PbIn₂O₅ in Cmcm, orthorhombic by MPB, on r2SCAN with the gap of HSE06 → shortest wavelength at which a waveguide's dispersion is anomalous 1029 nm
NaSi₂N₃ in Cmc2₁, orthorhombic, gap: G0W0 by MPB, on r2SCAN+rVV10 with the gap of G₀W₀@r2SCAN → shortest wavelength at which a waveguide's dispersion is anomalous 536 nm